According to DFT-r2SCAN, PbPr2Se4 [I-42d] has an electronic permittivity of 10.21.